First-principles data

Q: What does r²SCAN+U give for YCu3Rh4O12 (space group Im-3, #204)?
A: The rhodium electric field gradient (EFG) asymmetry parameter is 0.00, the O-site Vzz is 8.35 ×10²¹ V/m², the oxygen electric field gradient (EFG) asymmetry parameter is 0.79, the O quadrupolar coupling constant CQ (absolute value) is 5.17 MHz and the highest pure quadrupole resonance frequency of oxygen is 1.42 MHz.

Q: What does DFT-r2SCAN give for Li2BaZn2Si2 (space group R-3m)?
A: The zinc electric field gradient (EFG) asymmetry parameter is 0.00, the Zn quadrupolar coupling constant CQ (absolute value) is 29.7 MHz, the highest pure quadrupole resonance frequency of zinc is 8.91 MHz, the Si-site Vzz is -0.79 ×10²¹ V/m² and the silicon electric field gradient (EFG) asymmetry parameter is 0.00.

Task: estimate the r²SCAN+U result for cobalt aluminate (space group Fd-3m, #227).
Answer: oxygen electric field gradient (EFG) asymmetry parameter 0.00, O quadrupolar coupling constant CQ (absolute value) 0.525 MHz and highest pure quadrupole resonance frequency of oxygen 0.157 MHz

Task: estimate the DFT-r2SCAN result for RhPd6Pt12 (space group R-3, #148).
Answer: rhodium electric field gradient (EFG) asymmetry parameter 0.00, Pd-site Vzz 1.29 ×10²¹ V/m², palladium electric field gradient (EFG) asymmetry parameter 0.47, Pd quadrupolar coupling constant CQ (absolute value) 20.6 MHz and highest pure quadrupole resonance frequency of palladium 5.93 MHz

Q: What does DFT-r2SCAN give for BaMgIrGa2 (space group P4/mmm, #123)?
A: The barium electric field gradient (EFG) asymmetry parameter is 0.00, the Mg-site Vzz is -5.31 ×10²¹ V/m² and the magnesium electric field gradient (EFG) asymmetry parameter is 0.00.

Task: estimate the DFT-r2SCAN result for TaNi3S4 (space group P-43m).
Answer: nickel electric field gradient (EFG) asymmetry parameter 0.00, Ta-site Vzz 0.00 ×10²¹ V/m² and S-site Vzz -6.53 ×10²¹ V/m²

Task: estimate the DFT-r2SCAN result for Ba2Au5Ge2 (space group P4/mmm, #123).
Answer: germanium electric field gradient (EFG) asymmetry parameter 0.00

Task: estimate the DFT-r2SCAN result for CaNi4Sb12 (space group Im-3).
Answer: antimony electric field gradient (EFG) asymmetry parameter 0.58, Sb quadrupolar coupling constant CQ (absolute value) 115 MHz and highest pure quadrupole resonance frequency of antimony 32.6 MHz

Task: estimate the DFT-r2SCAN result for MoRhPt (space group I4mm, #107).
Answer: molybdenum electric field gradient (EFG) asymmetry parameter 0.00, Rh-site Vzz 3.58 ×10²¹ V/m² and rhodium electric field gradient (EFG) asymmetry parameter 0.00

Q: What does DFT-r2SCAN give for Ba4Sr3Mg (space group P4/mmm, #123)?
A: The magnesium electric field gradient (EFG) asymmetry parameter is 0.00.

Q: What does DFT-r2SCAN give for HfPd6Au (space group P4/mmm, #123)?
A: The hafnium electric field gradient (EFG) asymmetry parameter is 0.00.

Task: estimate the DFT-r2SCAN result for manganese hexacyanoosmate(II) (space group P-31m, #162).
Answer: manganese electric field gradient (EFG) asymmetry parameter 0.00 and carbon electric field gradient (EFG) asymmetry parameter 0.14

Q: What does DFT-r2SCAN give for HfMnPt2 (space group P4/mmm, #123)?
A: The hafnium electric field gradient (EFG) asymmetry parameter is 0.00, the Mn-site Vzz is 1.25 ×10²¹ V/m² and the manganese electric field gradient (EFG) asymmetry parameter is 0.00.

Task: estimate the r²SCAN+rVV10 result for lanthanum monoiodide (space group P6_3/mmc, #194).
Answer: lanthanum electric field gradient (EFG) asymmetry parameter 0.00 and iodine electric field gradient (EFG) asymmetry parameter 0.00

Q: What does DFT-r2SCAN give for Fe2Pt9Ag (space group P4/mmm, #123)?
A: The iron electric field gradient (EFG) asymmetry parameter is 0.00, the Ag-site Vzz is 1.59 ×10²¹ V/m² and the silver electric field gradient (EFG) asymmetry parameter is 0.00.

Task: estimate the DFT-r2SCAN result for Y3IrPd2Sn3 (space group P-62m, #189).
Answer: yttrium electric field gradient (EFG) asymmetry parameter 0.98, Pd-site Vzz 16.4 ×10²¹ V/m², palladium electric field gradient (EFG) asymmetry parameter 0.00, Pd quadrupolar coupling constant CQ (absolute value) 262 MHz and highest pure quadrupole resonance frequency of palladium 78.7 MHz

Q: What does DFT-r2SCAN give for La2IrAu (space group R-3m)?
A: The lanthanum electric field gradient (EFG) asymmetry parameter is 0.00, the La quadrupolar coupling constant CQ (absolute value) is 0.201 MHz and the highest pure quadrupole resonance frequency of lanthanum is 0.043 MHz.

Q: What does r²SCAN+U give for MnSc2O4 (space group Fd-3m, #227)?
A: The oxygen electric field gradient (EFG) asymmetry parameter is 0.00, the O quadrupolar coupling constant CQ (absolute value) is 1.31 MHz and the highest pure quadrupole resonance frequency of oxygen is 0.394 MHz.

Task: estimate the DFT-r2SCAN result for RhIr2 (space group P-3m1, #164).
Answer: rhodium electric field gradient (EFG) asymmetry parameter 0.00

Task: estimate the r²SCAN+rVV10 result for AgBiAuSe3 (space group P2_1/m, #11).
Answer: silver electric field gradient (EFG) asymmetry parameter 0.27, Bi-site Vzz -11.2 ×10²¹ V/m², Bi quadrupolar coupling constant CQ (absolute value) 114 MHz and highest pure quadrupole resonance frequency of bismuth 19.0 MHz